[r2SCAN] Ag4Cs7 (space group No. 143), (0001) surface plane: surface formation energy = 0.1 J m-2
[r2SCAN] huntite-type thulium aluminum borate, 600 K: a-axis κph within one 100 nm crystallite = 4.6 W/mK, b-axis κph within one 100 nm crystallite = 4.6 W/mK, lattice contribution to the thermal conductivity along c within one grain of size 100 nm = 4.2 W/mK
[r2SCAN] ZnRh2Ta (space group No. 225): calculated energy gap including spin-orbit interaction = 0.00 eV
[PET-OMat-S (machine-learned potential)] Au2AgPd4 (space group No. 15): formation energy from the elements = -0.1 eV per atom